## CoHf4P in P6222, hexagonal
r2SCAN results
unit cell volume (18 atoms): 320.2 Å³

## Au2InTe3 in Cc, monoclinic
r²SCAN+rVV10 results
unit cell volume (Z = 4): 758.6 Å³

## Fe5Si4W in P4/mmm, tetragonal
r²SCAN+rVV10 results
unit cell volume (10 atoms): 106.0 Å³

## AlF6HgLi in P-31c, trigonal
r2SCAN results
cell volume V (Z = 2): 211.9 Å³